Compound & Symmetry & Case & Method & Remark & Result \\
\hline
SrInIO$_6$ & No. 163 & - & r2SCAN & - & electric field gradient (EFG) V$_{zz}$ at oxygen nuclei 13.9 ×10²¹ V/m²; EFG asymmetry (O) 0.41; magnitude of the O quadrupole coupling constant 8.58 MHz; maximum oxygen nuclear quadrupole resonance (NQR) frequency 2.50 MHz \\
Ca3NiMnO6 & R-3c & - & r2SCAN+U & - & magnetization M 0.09 μB/atom \\
intermetallic SrIrPdSn$_2$ & No. 129 & 193Ir Mössbauer spectrum & r2SCAN & - & chemical isomer shift of Ir relative to iridium metal 0.28 mm/s \\
ZnSO$_4$ & No. 62 & aluminum at the zinc position, in the growth that favours it most & r2SCAN with HSE06 band edges & further charges may be stable; By its imaginary polar vibration the perfect crystal would distort at 0 K, and these numbers are for the undistorted form & formation energy with the Fermi level at midgap 0.72 eV \\
Gd3InN & Pm-3m & - & r2SCAN & without LO-TO splitting & ω$_{max}$(Γ) 334 1/cm \\
intermetallic Ti$_5$Ta$_2$Nb$_5$ & No. 12 & - & r2SCAN & - & electric field gradient (EFG) V$_{zz}$ at tantalum nuclei 1.37 ×10²¹ V/m²; EFG asymmetry (Ta) 0.76; magnitude of the Ta quadrupole coupling constant 105 MHz; maximum tantalum nuclear quadrupole resonance (NQR) frequency 21.1 MHz \\
intermetallic Au$_4$Zn$_3$In & No. 51 & - & r2SCAN & - & plasma frequency 7.84 eV; rms Fermi velocity ⟨v_F²⟩^(1/2) 13.3 ×10⁵ m/s; ρ$_0$ × λ 11.0 ×10⁻¹⁶ Ω m²; smallest principal plasma frequency 7.58 eV; max. plasma freq. 8.03 eV; resistivity scaling figure of merit ρλ for the best axis 10.6 ×10⁻¹⁶ Ω m² \\
magnesium molybdenum nitride (Mg$_3$MoN$_4$) & No. 12 & - & r2SCAN & - & square root of the a-axis mean-square displacement of Mg at 298 K 0.079 Å; root-mean-square displacement of magnesium atoms along b at 298 K 0.072 Å; rms thermal displacement of Mg atoms parallel to c at 298 K 0.074 Å; square root of the a-axis mean-square displacement of Mo at 298 K 0.061 Å; root-mean-square displacement of molybdenum atoms along b at 298 K 0.055 Å; rms thermal displacement of Mo atoms parallel to c at 298 K 0.055 Å \\
intermetallic CoNi$_5$Ir$_6$ & No. 71 & - & r2SCAN + spin-orbit coupling & - & orbital moment per Co atom (M ∥ c) 0.089 μB; orbital moment of Co for a-axis magnetisation 0.068 μB \\
intermetallic LaNiCuSn$_2$ & No. 129 & - & r2SCAN & - & width of the hyperbolic region 0.00 eV; absorptive part ε$_2$ of the interband dielectric function averaged from 800 to 2500 nm 29 \\
lithium calcium thorium chloride (Li$_2$CaThCl$_8$) & No. 2 & - & r2SCAN+rVV10 & - & distance to the convex hull 74 meV per atom; atomization energy per atom 4.27 eV atom⁻¹; density 2.93 g/cm³; formation enthalpy with spin-orbit coupling -2.415 eV atom⁻¹ \\
hafnium zirconium sulfide (HfZr$_2$S$_6$) & No. 12 & - & r2SCAN+rVV10 & - & hafnium 5d occupation number per atom 2.6; zirconium 4d occupation number per atom 2.6; sulfur 3p occupation number per atom 4.6; centroid of the occupied S 3p PDOS (E$_{VBM}$ = 0) -2.43 eV \\
intermetallic ScAuAl & No. 62 & - & r2SCAN & - & magnitude of the Al quadrupole coupling constant 7.53 MHz; maximum aluminum nuclear quadrupole resonance (NQR) frequency 2.26 MHz \\
bismuth tin selenide (Bi$_2$Sn$_4$Se$_7$) & No. 12 & - & r2SCAN + spin-orbit coupling & The undoped crystal's own electrons and holes change the coefficient by 10 μV/K or more up to 10²⁰ per cm³ at 300 K, up to 10²⁰ at 600 K and up to 10²¹ at 900 K, and the second set's often at heavier doping and lower temperature too. Those values, of which some even have their sign reversed, hang on the overlap, and on giving electrons and holes the same relaxation time. r2SCAN can close a real gap. HSE06 gives these bands no gap & thermopower S (undoped, T = 300 K) -56 μV K⁻¹; thermopower S (undoped, T = 600 K) -49 μV K⁻¹; thermopower S (undoped, T = 900 K) -42 μV K⁻¹ \\
Sr2Zn3Al & P-6m2 & - & r2SCAN & - & bulk modulus B 40 GPa \\
thallium zinc gallium oxide (TlZnGaO$_4$) & No. 160 & - & r2SCAN & - & electron band mass 0.19 m_0 \\
intermetallic CoPdAu & No. 129 & - & r2SCAN & - & E$_{form}$ -0.02 eV atom⁻¹ \\
La$_6$As$_2$P$_3$Te & No. 12 & - & r2SCAN+rVV10 & metallic, and in good metals electrons carry most of the heat & K/μ 1.67; longitudinal acoustic velocity 4.81 km s⁻¹; sound velocity v$_T$ (shear mode) 2.78 km s⁻¹; average acoustic velocity 3.08 km s⁻¹; T$_D$ 298 K; minimum lattice thermal conductivity κ$_{min}$ 0.61 W/mK \\
intermetallic PdPtCuZn & No. 216 & - & r2SCAN & - & bulk modulus B 189 GPa \\
Rb$_2$PdBr$_4$Cl$_2$ & No. 139 & - & r2SCAN+rVV10 & - & ⟨q$_{Bader}$⟩(Rb) 0.86 e; ⟨q$_{Bader}$⟩(Pd) 0.82 e; ⟨q$_{Bader}$⟩(Br) -0.39 e; ⟨q$_{Bader}$⟩(Cl) -0.49 e \\
rubidium actinium hafnium oxide (Rb$_3$Ac$_3$HfO$_8$) & No. 166 & - & r2SCAN & - & mean atoms-in-molecules (AIM) basin volume for Rb 26.2 Å3; mean atoms-in-molecules (AIM) basin volume for Ac 23.4 Å3; mean atoms-in-molecules (AIM) basin volume for Hf 10.7 Å3; mean atoms-in-molecules (AIM) basin volume for O 17.7 Å3 \\
bismuth copper fluoride (Bi$_2$CuF$_{11}$) & No. 2 & - & r2SCAN+U & - & atomic volume 14.3 Å³ per atom \\
intermetallic CaAg$_2$In$_5$ & No. 71 & - & r2SCAN & - & interband ε$_2$ at 0.5 eV 46; interband ε$_2$ at 0.75 eV 56; interband ε$_2$ at 1 eV 74; interband ε$_2$ at 1.25 eV 65; interband ε$_2$ at 1.5 eV 46; interband ε$_2$ at 2 eV 23 \\
intermetallic FeCoPdNi & No. 10 & -0.5% biaxial strain in the (001) plane & CHGNet 0.3.0 (machine-learned potential) & - & strain-induced change in total energy 0.484 meV per atom; mean in-plane normal stress in the tension-positive convention -1.312 GPa \\